AgPt$_4$La [P-6m2] | SG4 | formation energy: -0.59 eV per atom
SnAuAsTe$_3$ [P2$_1$/m] | r2SCAN+rVV10 | arsenic 4s occupation number per atom: 1.9 | arsenic 4s band centre (filled states only, valence band top at zero): -10.66 eV | arsenic 4p occupation number per atom: 3.0 | arsenic 4p band centre (filled states only, valence band top at zero): -4.06 eV | tellurium 5s occupation number per atom: 1.9 | tellurium 5s band centre (filled states only, valence band top at zero): -11.17 eV
Co$_4$TaTi$_5$ [P4/mmm] | r2SCAN meta-GGA | atomic volume: 14.2 Å^3/atom
WGa$_2$CaTe$_6$ [P-1] | r2SCAN meta-GGA | ρ: 5.50 g/cc | E$_{hull}$ (compound itself excluded from the hull): 71 meV per atom | cohesive energy of the solid: 3.49 eV per atom | D(E$_F$): 0.18 per eV per atom
IrRbCs$_2$Cl$_6$ [Fm-3m] | r2SCAN meta-GGA | formation energy: -1.67 eV per atom
Al$_{42.86}$O$_{42.86}$N$_{14.29}$ glass, interstitial oxygen, arithmetic mean over sites, Fermi level at E$_V$, with respect to molecular O$_2$ | HSE06 hybrid DFT (remark: this method failed its lab check in oxides; a learned potential made the glass; the carrier often lies away from the defect) | formation energy of the defect with charge +1: -2.26 eV | formation energy of the defect with charge -1: 1.60 eV
PtMg$_{11}$Y [C2/m] | r2SCAN meta-GGA | bandgap calculated with spin–orbit coupling (SOC): 0.00 eV
IrCo$_5$Sc$_6$ [Cmmm] | r2SCAN meta-GGA | density of states at the Fermi energy including spin-orbit interaction: 0.27 per eV per atom | cohesive energy including spin-orbit coupling: 4.91 eV per atom
4H-carborundum [P6$_3$mc], vanadium-for-silicon substitution paired with a phosphorus-for-silicon substitution | r2SCAN meta-GGA (remark: at or just beyond a band edge in HSE06) | (0/−) charge transition level above the VBM: 2.80 eV
A15 trichromium silicide | r2SCAN meta-GGA | magnetization M: 0.00 μB per atom
Zr2RuPd [Fm-3m] | r2SCAN-L | atomic volume: 18.1 Å^3/atom
W2AuSe4 [Fd-3m] | PET-OMat-S (machine-learned potential) | atomic volume: 22.3 Å^3/atom
GaGd$_4$SbS$_9$ [Aea2] | r2SCAN+rVV10 (remark: in its own antiferromagnetic order) | magnetization M: 0.00 μB per atom
YCeBa$_2$O$_6$ [P2$_1$/c] | r2SCAN meta-GGA | barium 5p occupation number per atom: 5.9 | centre of gravity of the occupied Ba 5p states with respect to the Fermi energy: -10.57 eV | cerium 5d occupation number per atom: 1.6 | centre of gravity of the occupied Ce 5d states with respect to the Fermi energy: -2.19 eV | cerium 4f occupation number per atom: 0.9 | centre of gravity of the occupied Ce 4f states with respect to the Fermi energy: -0.96 eV
Ir$_3$CoSb$_4$Se$_4$ [R3] | BLYP+U | orientationally averaged effective hole mass (harmonic average): 0.385 m₀
CrTiB$_4$ [P6/mmm] | r2SCAN with spin–orbit coupling | orbital moment μ$_L$ of Ti for spins parallel to the c axis: -0.004 μ_B | orbital magnetic moment of titanium with spins along the a axis: -0.007 μ_B
CrY$_2$Tl$_3$S$_6$ [C2/m] | r2SCAN shifted to the HSE06 gap | index of refraction at 589 nm along a principal axis tilted 7° from a: 3.02 | refractive index n along [010] at λ = 589 nm: 3.08 | refractive index (589 nm, nearly ⊥ ab plane): 3.21
Al$_2$Mn$_3$VC$_2$ [P6$_3$/mmc] | r2SCAN meta-GGA (remark: the magnetic order is undecided) | magnetization M: 0.92 μB per atom
rhombohedral NaBiO$_3$(0001) with a fcc Ag(111) overlayer | r2SCAN+rVV10 (remark: this method failed a lab check: work of separation) | ideal work of separation: 1.16 J m⁻²
ordered Hf$_{0.5}$Zr$_{0.5}$Fe$_2$ [F-43m], uniaxial [001] strain of +2%, laterally clamped | GAM | N(E) within ~0.2 eV of E$_F$: 0.551 states/eV per atom | spin polarization near the Fermi level: -0.89 % | largest local spin magnetic moment μ$_{spin}$: 2.256 μ_B
zinc-blende gallium monoarsenide, arsenic vacancy paired with a gallium-on-arsenic antisite | HSE06 hybrid DFT (remark: Ga_As–v_As(-3) can rearrange into a lower defect; Ga_As–v_As can rearrange into a lower defect; v_As can rearrange into a lower defect) | E$_b$ (Ga$_\text{As}^{2-}$ + V$_\text{As}^{-}$ ⇌ (Ga$_\text{As}$–V$_\text{As}$)$^{3-}$, positive = bound): 0.08 eV
AlInSr$_3$Si$_2$ [Imm2] | r2SCAN meta-GGA | T$_{lum}$ (film thickness 10 nm): 29 % | width of the hyperbolic region: 0.33 eV | average interband ε₂ between 800 and 2500 nm: 8.4
TaSr$_2$NO$_3$ [Immm], under 2 GPa | GGA-PBEsol (remark: doubtful) | conduction-band effective mass: 0.23 m₀
Ca2Fe2Co3C4 [Fmmm] | r2SCAN with spin–orbit coupling | μ₀M_spin: 0.08 T
ordered Bi$_2$Te$_{0.5}$S$_{2.5}$ [C2/m] | r2SCAN with spin–orbit coupling (remark: The undoped crystal's own electrons and holes change the coefficient by 10 μV/K or more up to 10¹⁸ per cm³ at 300 K, up to 10²⁰ at 600 K and up to 10²⁰ at 900 K, and the second set's often at heavier doping and lower temperature too. Those values, of which some even have their sign reversed, hang on the gap, and on giving electrons and holes the same relaxation time. r2SCAN usually makes a gap too narrow. HSE06 gives these bands a gap of 0.33 eV) | intrinsic S at T = 300 K (DOS scattering model): -331 μV K⁻¹ | intrinsic S at T = 600 K (DOS scattering model): -200 μV K⁻¹ | intrinsic S at T = 900 K (DOS scattering model): -157 μV K⁻¹
PtYSi$_3$ [I4mm] | r2SCAN meta-GGA | Re(ε) at 633 nm: 1.6 | dielectric loss factor ε″ at 633 nm wavelength: 24
diamond cubic Si [Fd-3m], Al on Si's site next to interstitial Li | HSE06 hybrid DFT | total magnetisation (charge state 0): 0 μ_B
Na3BrF2 [P-3m1] | HSE06 hybrid DFT | lowest optical-branch frequency at the BZ center (negative for an imaginary mode): 80.61 1/cm
Ti$_6$In$_2$N$_7$ [P6$_3$/mmc] | r2SCAN meta-GGA | ρ: 5.93 g/cc | cohesive energy of the solid: 5.97 eV per atom | D(E$_F$): 0.33 per eV per atom
AuNiGe$_2$ [P-3m1] | the Boltzmann equation for a metal (r2SCAN, scaled by Ziman's formula, with PBEsol's spin-orbit correction) | phonon contribution to the resistivity at 77 K from Ziman's formula with the r2SCAN functional and any spin-orbit coupling (SOC) correction: 4.30 μΩ cm
monoclinic Cs₂TaI₄Cl₂ [C2/m, monoclinic] | r2SCAN+rVV10 | m*$_{DOS}$ (electrons): 4.3 m₀ | N$_c$ at 300 K: 2.2e+20 cm⁻³ | energy of the next same-spin conduction band above the lowest conduction band: 0.05 eV | m$_h$*: 6.1 m₀ | hole density-of-states effective mass: 6.6 m₀ | valence-band effective DOS at 300 K: 4.2e+20 cm⁻³
RuGdO$_4$ [P-1] | r2SCAN meta-GGA | heat capacity per unit mass at constant volume and 298 K: 0.360 kJ/(kg K)